First-principles data

| Compound | Symmetry | Case | Method | r2SCAN work of adhesion to Cu(111) [J/m2] | Wetting ratio Wad/2γ with Cu(111) (r²SCAN) | r2SCAN interface energy with Cu(111) [J/m2] |
|---|---|---|---|---|---|---|
| intermetallic Ti9Re7Ni2 | P-31m | partner: Cu(111), face: (1 0 0) | r2SCAN meta-GGA | 3.52 | 1.12 | 0.74 |